Computed values

crystal; symmetry; method; unit cell volume (24 atoms) [Å³]
Ba3CaH4N4; I4mm; PBEsol+D3; 369.2